DFT results

compound	symmetry	case	functional	net magnetic moment of the vacancy supercell relative to the pristine supercell [μ_B]
InPdSc2	P4/mmm	neutral Vac_Sc	r2SCAN	0.00
Ta6TlSe8	P-6	neutral Vac_Tl	r2SCAN	0.00
Al4As6O21	P-62c	neutral Vac_O	r2SCAN	0.00
RbB4CN3	Pmma	neutral N vacancy	r2SCAN	1
defect chalcopyrite zinc aluminum telluride	-	neutral Vac_Al	r²SCAN+rVV10	1